Computed values

| Compound | Symmetry | Case | experiment | Method | Remark | Result |
|---|---|---|---|---|---|---|
| CaNi4Ga | Cmmm | - | - | r2SCAN | - | imaginary part of the interband dielectric function at 0.5 eV 71; imaginary part of the interband dielectric function at 0.75 eV 53; imaginary part of the interband dielectric function at 1 eV 33; imaginary part of the interband dielectric function at 1.25 eV 29; imaginary part of the interband dielectric function at 1.5 eV 22; imaginary part of the interband dielectric function at 2 eV 19 |
| orthorhombic LuCoAl2 | #63 | - | - | PET-OMat-S (machine-learned potential) | without LO-TO splitting | ω_max(Γ) 336 cm⁻¹ |
| rhombohedral Sc6YInO12 | #148 | on the lattice of Sc6YGaO12 | - | HSEsol | - | theoretical energy gap 5.98 eV |
| tetragonal AgAlSnSe4 | #82 | - | - | SCAN+rVV10 | doubtful: it includes the strain energy of another functional's geometry | ΔH_f -0.53 eV per atom |
| hexagonal CuAlS2 | #194 | +2.4% uniaxial strain along [11-20], other dimensions held | unstrained CuAlS2 (chalcopyrite, I-42d): refractive index = 2.4 | PBEsol | - | softest optical mode frequency at q = 0 (negative if unstable) 26.84 cm⁻¹; one-third of the trace of the high-frequency dielectric tensor 6.965; n_∞ (orientational average) 2.639 |
| La3ZnGaSe7 | P63 | Zr on La's site | - | r²SCAN+rVV10 with HSE06 band edges | further charges may be stable | zero-phonon line for hole capture in charge state 0 1.50 eV; lattice reorganization energy λ (h⁺ capture, initial q = 0) 0.27 eV; mean phonon energy E_ph for capture of a hole by the 0 charge state 20 meV; lower bound on the Huang–Rhys factor S for hole capture in charge state 0 13.2; classical NMP hole-capture barrier (initial charge state 0) 1.43 eV; photoluminescence peak energy for radiative recombination of a valence-band hole with the defect in charge state 0 1.23 eV |
| K2RuF5 | C2/m | - | - | r²SCAN shifted to the HSE06 gap | - | principal refractive index at 589 nm (50° from a) 1.55; refractive index n for 589 nm light polarised at 22° to the c axis 1.57; refractive index at 589 nm for light polarized along b 1.57 |
| monoclinic LaAu2BiS4 | #10 | - | - | vdW-DF-cx | - | average DOS within approximately ±0.2 eV of the Fermi level 0.072 states/eV per atom |
| NaSrSb | P63/mmc | - | - | MACE-MPA-0 (machine-learned potential) | without LO-TO splitting | ω_max(Γ) 147 cm⁻¹ |
| orthorhombic Co3B | #62 | silicon dissolved at low concentration | - | r2SCAN | it replaces Co; with a chemical potential of 0.0 eV for the replaced atom | enthalpy of solution from the pure element -0.11 eV |
| Sr2AlGeP | P21/m | C on P's site, in the growth that favours it most | - | r²SCAN+rVV10 with HSE06 band edges | - | defect formation energy with E_F halfway between the VBM and CBM 1.66 eV |
| Cmcm SnSe(010) on F-43m BeSe(110) | - | - | - | r²SCAN+rVV10 with HSE06 band edges | - | valence band offset E_v(SnSe) − E_v(BeSe) 1.94 eV; conduction band offset E_c(SnSe) − E_c(BeSe) -0.91 eV |
| monoclinic Na4B2O5 | #15 | conduction electrons | - | r²SCAN + spin-orbit coupling | - | Seebeck coefficient at 600 K and a carrier concentration of 1e+18 cm⁻³ -502 uV/K; Seebeck coefficient at 600 K and a carrier concentration of 1e+19 cm⁻³ -306 uV/K; Seebeck coefficient at 600 K and a carrier concentration of 1e+20 cm⁻³ -130 uV/K |
| NASICON-type PbTi4(PO4)6 | - | conduction electrons | - | HSE06 + spin-orbit coupling | The electrons are so heavy that they may hop rather than move in bands, which the calculation assumes | Seebeck coefficient at 300 K and a carrier concentration of 1e+18 cm⁻³ -814 uV/K; Seebeck coefficient at 300 K and a carrier concentration of 1e+19 cm⁻³ -616 uV/K; Seebeck coefficient at 300 K and a carrier concentration of 1e+20 cm⁻³ -418 uV/K; Seebeck coefficient at 300 K and a carrier concentration of 1e+21 cm⁻³ -225 uV/K |
| sphalerite ZnSe | - | vacancy-vacancy pair (V_Zn–V_Zn) | - | HSE06 | v_Zn–v_Zn(0) can rearrange into a lower defect; the host may rearrange around v_Zn–v_Zn(0); v_Zn–v_Zn can rearrange into a lower defect; the host may rearrange around v_Zn(+1) | E_b (energy cost of separating the pair) for Fermi level at the valence band maximum 1.30 eV |
| trigonal CaVZnF6 | #149 | +3.6% biaxial strain in the (0001) plane | - | PBEsol+DMFT | - | largest lasting magnetic moment of any d shell in the paramagnetic regime 2.991 μ_B; maximum equal-time d-shell moment 3.018 μ_B |